Calculated properties

| compound | symmetry | functional | result | experiment |
|---|---|---|---|---|
| FeNi3P2 | Pn-3m, No. 224 | r2SCAN | mass density 7.07 g/cc; ΔE vs. competing phases 6 meV atom⁻¹; atomization energy per atom 4.70 eV/atom; N(EF) 0.54 per eV per atom | - |
| VO2(M) | - | r2SCAN+U | mass density 4.66 g/cc; ΔE vs. competing phases -26 meV atom⁻¹ | density = 4.65 g/cm³ (specific gravity) |
| BaNd2FeO5 | I4/mcm, No. 140 | r2SCAN+U | mass density 6.93 g/cc; ΔE vs. competing phases 22 meV atom⁻¹ | - |
| Mn3Fe3SiP2 | P-62m, No. 189 | PBE | mass density 6.63 g/cc; ΔE vs. competing phases 21 meV atom⁻¹; atomization energy per atom 4.70 eV/atom; N(EF) 0.35 per eV per atom | - |
| Cs2LiVF6 | I4/mmm, No. 139 | r2SCAN+rVV10 | mass density 4.67 g/cc; ΔE vs. competing phases 26 meV atom⁻¹; atomization energy per atom 4.58 eV/atom | - |
| Sb2O2(CO3) | Cc, No. 9 | r2SCAN+rVV10 | mass density 4.71 g/cc; atomization energy per atom 4.82 eV/atom | - |
| Li2CrN2 | P-4m2, No. 115 | r2SCAN | mass density 3.38 g/cc; atomization energy per atom 3.79 eV/atom; N(EF) 0.16 per eV per atom | - |
| Cu3Zn2S5 | P63/mmc | r2SCAN | mass density 4.44 g/cc; atomization energy per atom 3.48 eV/atom; N(EF) 0.167 per eV per atom | - |
| Fe3As | Fm-3m, No. 225 | r2SCAN | mass density 8.33 g/cc; ΔE vs. competing phases 129 meV atom⁻¹; atomization energy per atom 4.15 eV/atom; N(EF) 0.66 per eV per atom | - |
| ScTiBN | Cmcm, No. 63 | r2SCAN | mass density 4.42 g/cc; ΔE vs. competing phases 19 meV atom⁻¹; atomization energy per atom 6.44 eV/atom; N(EF) 0.29 per eV per atom | - |
| LaAuO2 | R-3m, No. 166 | r2SCAN | mass density 7.82 g/cc; ΔE vs. competing phases 62 meV atom⁻¹ | - |
| Ti3O5F2 | I-4m2, No. 119 | vdW-DF3-opt2 | mass density 3.53 g/cc; ΔE vs. competing phases 34 meV atom⁻¹ | - |
| YbAgPb | P-62m, No. 189 | r2SCAN | mass density 10.78 g/cc; ΔE vs. competing phases 41 meV atom⁻¹; atomization energy per atom 2.99 eV/atom; N(EF) 1.06 per eV per atom | - |
| TlAs4O6Br | P6/mmm | rev-vdW-DF2 | mass density 5.08 g/cc; ΔE vs. competing phases -2 meV atom⁻¹ | - |
| Ca2Pt2Ge | C2/c, No. 15 | r2SCAN | mass density 8.57 g/cc; atomization energy per atom 4.91 eV/atom; N(EF) 0.46 per eV per atom | - |
| PtBi2 | P-3m1, No. 164 | r2SCAN+rVV10 | mass density 12.80 g/cc; ΔE vs. competing phases 60 meV atom⁻¹; atomization energy per atom 3.95 eV/atom; N(EF) 0.59 per eV per atom | PtBi2 (pyrite, Pa-3): density = 13.526 g/cm³ (298 K) |
| LiTlO2 | I4_1/amd, No. 141 | r2SCAN | mass density 8.42 g/cc | - |
| Zr3I4Br2 | Cm, No. 8 | vdW-DF-cx | mass density 6.13 g/cc | - |
| Ti9Be4B8Te3 | P-62m, No. 189 | r2SCAN | mass density 5.45 g/cc; ΔE vs. competing phases 117 meV atom⁻¹; atomization energy per atom 5.45 eV/atom; N(EF) 0.34 per eV per atom | - |
| HgSnF6 | R-3, No. 148 | r2SCAN | mass density 5.91 g/cc; ΔE vs. competing phases -32 meV atom⁻¹; atomization energy per atom 3.42 eV/atom | - |
| BaGaF | Cmcm | r2SCAN | mass density 4.85 g/cc; ΔE vs. competing phases 112 meV atom⁻¹; atomization energy per atom 4.19 eV/atom; N(EF) 0.27 per eV per atom | - |
| LiMgPtSi | F-43m, No. 216 | r2SCAN | mass density 7.51 g/cc; ΔE vs. competing phases 13 meV atom⁻¹; atomization energy per atom 4.08 eV/atom; N(EF) 0.28 per eV per atom | - |
| antifluorite Cu2Se | - | r2SCAN | mass density 7.11 g/cc; atomization energy per atom 3.47 eV/atom; N(EF) 0.011 per eV per atom | density = 6.84 g/cm³ (cubic C1); Cu2Se (phase not stated): cohesive energy = 3.34 eV per atom (heats of formation) |
| Cu2MgS2 | P-3m1 | r2SCAN | mass density 4.62 g/cc; ΔE vs. competing phases 62 meV atom⁻¹ | - |